First-principles data

W3Ta2CN4 in P3m1 was studied in PBEsol (remark: without LO-TO splitting), where its top optical phonon equals 686 cm⁻¹.
Within r2SCAN+U, FeIn2SnO6 in P1 is found to have a gap slope with pressure of 4.7 meV/GPa, a calculated gap slope with log volume of -0.78 eV, a calculated least direct gap slope with log volume of -0.89 eV, a log moment slope with log volume of 0.01 and a hydrostatic bulk modulus of 167 GPa.
lithium titanium vanadium nitride (LiTi2VN4) in I-4m2 (double counting: following, bands: pbesol, kelvin: 600) was studied in PBEsol+DMFT at 600 K, where its magnetic ions' share of the states at the poorer edge of the gap by DMFT, taken as 0 if there is no gap or a wide band sets it equals 0.00 %.
cesium rubidium gold antimonide (Cs3RbAu2Sb2) in Pm was studied in r2SCAN (remark: without LO-TO splitting), where its top optical phonon equals 172 cm⁻¹.
V_Ca in B1 calcium monoselenide (in the growth environment that most promotes this defect) was studied in r2SCAN+rVV10 with HSE06 band edges, where its formation energy with Fermi level at valence band top (charge -1) equals 3.03 eV and its formation energy with Fermi level at valence band top (charge -2) equals 3.87 eV.
indium gallium aluminum nitride (InGaAl3N5) in Imm2 was studied in LDA+SOC, where its calculated smallest direct gap equals 2.010 eV.
Within r2SCAN with HSE06 band edges, Mg_Li in lithium aluminum hexafluoride in Pna21 (under growth conditions most conducive to the defect, on the 4a site at (0.1, 0.05, 0)) is found to have a formation energy with Fermi level in mid gap of -1.09 eV.
Within r2SCAN, Cs3AuIn6 intermetallic in Pm-3m is found to have a bulk modulus of 18 GPa.
Y2IrAu3Al4 intermetallic in P-4m2 was studied in r2SCAN, where its mean Bader basin volume (Y) equals 16.0 Å³, its mean Bader basin volume (Ir) equals 28.7 Å³, its mean Bader basin volume (Au) equals 32.5 Å³ and its mean Bader basin volume (Al) equals 7.7 Å³.
Within HSE06, lithium copper vanadate(001) surface in Imma (terminated by half a plane of Li over 2 O, from the bulk band edges) is found to have a surface electron affinity of 4.5 eV.
Mn_Ni (site 1 of 2) in RhNi3Al4 intermetallic in P4/mmm (1-in-12 replacement) was studied in r2SCAN, where its density of states within about 0.4 eV of the Fermi level equals 0.464 states/eV per atom.
Within r2SCAN+SOC, ThGeS in I4/mmm (remark: The undoped crystal's own electrons and holes change the coefficient by 10 μV/K or more up to 10²¹ per cm³ at 300 K, up to 10²¹ at 600 K and up to 10²¹ at 900 K, and the second set's often at heavier doping and lower temperature too. Those values hang on the overlap, and on giving electrons and holes the same relaxation time. r2SCAN can close a real gap. HSE06 gives these bands no gap) is found to have a undoped conductivity over relaxation time (a, 300 K) of 550 ×10¹⁸ per Ω m s, a undoped conductivity over relaxation time (a, 600 K) of 510 ×10¹⁸ per Ω m s, a undoped conductivity over relaxation time (a, 900 K) of 490 ×10¹⁸ per Ω m s, a undoped conductivity over relaxation time (c, 300 K) of 33 ×10¹⁸ per Ω m s, a undoped conductivity over relaxation time (c, 600 K) of 32 ×10¹⁸ per Ω m s and a undoped conductivity over relaxation time (c, 900 K) of 31 ×10¹⁸ per Ω m s.
Within DD-RSH-CAM, Lu2Cu2S2TeSe in Cm is found to have a calculated smallest direct gap of 2.083 eV.
strontium nickel arsenide (SrNi2As2) in I4/mmm was studied in r2SCAN, where its bulk modulus equals 66 GPa.
Within r2SCAN+rVV10, lead indium gallium telluride (Pb2InGaTe5) in Cmc21 is found to have a calculated least direct gap of 0.52 eV.
Within r2SCAN+rVV10, Te2O5(001) with a ZrIr3(111) overlayer is found to have a shortest distance across of 2.04 Å and an interface dipole of -0.72 eV.